Computed values

Task: estimate the r2SCAN+rVV10 result for Ba6As3S in P21/c.
Answer: magnetisation 0.029 T and spin polarisation at Fermi level 89 %